First-principles data

BaZn4Ge3 in P4/mmm
functional: r²SCAN
interband imaginary permittivity ε″ at 0.5 eV: 65
interband imaginary permittivity ε″ at 0.75 eV: 26
interband imaginary permittivity ε″ at 1 eV: 19
interband imaginary permittivity ε″ at 1.25 eV: 27
interband imaginary permittivity ε″ at 1.5 eV: 31
interband imaginary permittivity ε″ at 2 eV: 22

CaSbTe2 in P4/mmm
functional: r2SCAN+rVV10
interband imaginary permittivity ε″ at 0.5 eV: 19
interband imaginary permittivity ε″ at 0.75 eV: 4.1
interband imaginary permittivity ε″ at 1 eV: 1.4
interband imaginary permittivity ε″ at 1.25 eV: 0.57
interband imaginary permittivity ε″ at 1.5 eV: 0.46
interband imaginary permittivity ε″ at 2 eV: 6.1

ScAgAuGa in F-43m
functional: r²SCAN
interband imaginary permittivity ε″ at 0.5 eV: 6.0
interband imaginary permittivity ε″ at 0.75 eV: 19
interband imaginary permittivity ε″ at 1 eV: 17
interband imaginary permittivity ε″ at 1.25 eV: 42
interband imaginary permittivity ε″ at 1.5 eV: 44
interband imaginary permittivity ε″ at 2 eV: 17

ZrNb3B4 in Pmm2
functional: r²SCAN
interband imaginary permittivity ε″ at 3 eV: 16
interband imaginary permittivity ε″ at 5 eV: 14

Hf3CuAl3Si2 in P-62m
functional: r²SCAN
interband imaginary permittivity ε″ at 0.5 eV: 70
interband imaginary permittivity ε″ at 0.75 eV: 63
interband imaginary permittivity ε″ at 1 eV: 42
interband imaginary permittivity ε″ at 1.25 eV: 31
interband imaginary permittivity ε″ at 1.5 eV: 27
interband imaginary permittivity ε″ at 2 eV: 25

HfNbCN in R3m
functional: r²SCAN
interband imaginary permittivity ε″ at 0.5 eV: 45
interband imaginary permittivity ε″ at 0.75 eV: 24
interband imaginary permittivity ε″ at 1 eV: 8.8
interband imaginary permittivity ε″ at 1.25 eV: 4.5
interband imaginary permittivity ε″ at 1.5 eV: 15
interband imaginary permittivity ε″ at 2 eV: 12

Mg3W2Al18 in Fd-3m
functional: r²SCAN
interband imaginary permittivity ε″ at 3 eV: 24
interband imaginary permittivity ε″ at 5 eV: 6.9

Y3Ru2Si3 in Cmcm
functional: r²SCAN
interband imaginary permittivity ε″ at 0.5 eV: 18
interband imaginary permittivity ε″ at 0.75 eV: 23
interband imaginary permittivity ε″ at 1 eV: 32
interband imaginary permittivity ε″ at 1.25 eV: 28
interband imaginary permittivity ε″ at 1.5 eV: 20
interband imaginary permittivity ε″ at 2 eV: 13

LaPtGa4 in Cmcm
functional: r²SCAN
interband imaginary permittivity ε″ at 3 eV: 13
interband imaginary permittivity ε″ at 5 eV: 7.4

BaScPd in P4/nmm
functional: r²SCAN
interband imaginary permittivity ε″ at 0.5 eV: 40
interband imaginary permittivity ε″ at 0.75 eV: 26
interband imaginary permittivity ε″ at 1 eV: 22
interband imaginary permittivity ε″ at 1.25 eV: 27
interband imaginary permittivity ε″ at 1.5 eV: 23
interband imaginary permittivity ε″ at 2 eV: 11

Ca3Cu2Sn2P4 in P-3m1
functional: r2SCAN+rVV10
interband imaginary permittivity ε″ at 0.5 eV: 0.45
interband imaginary permittivity ε″ at 0.75 eV: 0.11
interband imaginary permittivity ε″ at 1 eV: 0.08
interband imaginary permittivity ε″ at 1.25 eV: 0.39
interband imaginary permittivity ε″ at 1.5 eV: 1.3
interband imaginary permittivity ε″ at 2 eV: 5.1

LaAg2GaGe in P4/nmm
functional: r²SCAN
interband imaginary permittivity ε″ at 3 eV: 11
interband imaginary permittivity ε″ at 5 eV: 6.6